{"formula": "Ba2MgAg4Ge3", "sg": "P-4m2", "xc": "r2SCAN", "remark": "metallic, and in good metals electrons carry most of the heat", "Pugh's ratio B/G": 2.28, "vl [km/s]": 3.66, "shear-wave speed cs [km/s]": 1.93, "average speed of sound [km/s]": 2.16, "T_Debye [K]": 224, "minimum phonon thermal conductivity [W/(m·K)]": 0.51}
{"formula": "Er3Cu4Ge4", "sg": "Immm", "xc": "r2SCAN", "EFG tensor eigenvalue Vzz for Cu [×10²¹ V/m²]": -1.72, "(Vxx − Vyy)/Vzz at the Cu site": 0.73, "size of the Cu NMR quadrupolar coupling CQ [MHz]": 9.15, "max. NQR freq. (Cu) [MHz]": 4.97}
{"formula": "Mg2ZnTe3", "sg": "Cc", "case": "missing Te atom (v_Te), site 4a at 0.38 0.08 0.14, in the growth that favours it most", "xc": "r2SCAN+rVV10 with HSE06 band edges", "formation energy with the Fermi level at midgap [eV]": 2.69}
{"formula": "Sc5Al2Sn", "sg": "I4/mcm", "xc": "r2SCAN", "Drude plasma frequency [eV]": 1.82, "root mean square (RMS) electron velocity on the Fermi surface [×10⁵ m/s]": 2.11, "ρλ [×10⁻¹⁶ Ω m²]": 34.3, "ħω_p,min [eV]": 1.67, "maximum plasma energy ħω_p [eV]": 1.89, "ρλ along the most favorable axis [×10⁻¹⁶ Ω m²]": 30.7}
{"formula": "YRhO3", "sg": "Cmcm", "xc": "HSE06", "theoretical minimum direct band gap [eV]": 3.11, "theoretical E_gap with SO coupling [eV]": 3.03}
{"formula": "Ba2Mg4Ge3Si", "sg": "P-4m2", "xc": "r2SCAN", "mean atomic volume [Å³ per atom]": 25}
{"formula": "MgCdZn2S4", "sg": "I-42m", "case": "+0.75% uniaxial strain along [110]", "xc": "PET-OMAD-S+D3(BJ) (machine-learned potential)", "mean atomic volume [Å³ per atom]": 21}
{"formula": "Ca2Pt3Ga4Ge", "sg": "P-4m2", "xc": "r2SCAN", "density of states at the Fermi level [per eV per atom]": 0.43}